## ScMgZr2 intermetallic (space group Pmm2)
DFT-r2SCAN results
wavelength (dip in reflectance): 440 nm
reflectance (dip in reflectance): 54 %

## Mg2Ag5Ga intermetallic (space group Pbam)
DFT-r2SCAN results
wavelength (dip in reflectance): 420 nm
reflectance (dip in reflectance): 68 %

## Ca3InGa2 intermetallic (space group P4/mmm)
DFT-r2SCAN results
wavelength (dip in reflectance): 480 nm
reflectance (dip in reflectance): 46 %

## calcium zinc silicide Ca2Zn2Si3 (space group Cmcm)
DFT-r2SCAN results
wavelength (dip in reflectance): 560 nm
reflectance (dip in reflectance): 46 %

## ordered TiFeRhIn0.5Al0.5 (space group P-4m2)
DFT-r2SCAN results
wavelength (dip in reflectance): 580 nm
reflectance (dip in reflectance): 47 %

## strontium silver phosphide Sr2Ag6P5 (space group I4/mmm)
DFT-r2SCAN results
wavelength (dip in reflectance): 690 nm
reflectance (dip in reflectance): 32 %

## Y2Ga3Sn intermetallic (space group Pmm2)
DFT-r2SCAN results
wavelength (dip in reflectance): 390 nm
reflectance (dip in reflectance): 46 %

## Ba3SiBr2 (space group Immm)
r2SCAN+rVV10 results
wavelength (dip in reflectance): 610 nm
reflectance (dip in reflectance): 22 %

## calcium yttrium selenide CaY6Se8 (space group Fm-3m)
r2SCAN+rVV10 results
wavelength (dip in reflectance): 560 nm
reflectance (dip in reflectance): 5 %

## yttrium scandium gold carbide Y2ScAuC (space group P4/mmm)
DFT-r2SCAN results
wavelength (dip in reflectance): 420 nm
reflectance (dip in reflectance): 33 %

## Ta2Ni2Pt intermetallic (space group P4/mbm)
DFT-r2SCAN results
wavelength (dip in reflectance): 650 nm
reflectance (dip in reflectance): 46 %

## Ca3Sc2Bi4 intermetallic (space group C2/m)
r2SCAN+rVV10 results
wavelength (dip in reflectance): 420 nm
reflectance (dip in reflectance): 40 %